Simulation summary

Crystal; Symmetry; Theory; Cell volume [Å³]; Number of formula units Z; Volume per atom [Å³]
HfNbO6Sr2; P4/mmm, tetragonal; r²SCAN+D3(BJ)-ATM; 134.9; 1; 13.49
Al4GaSb5; Imm2, orthorhombic; r²SCAN; 587.0; 2; 29.35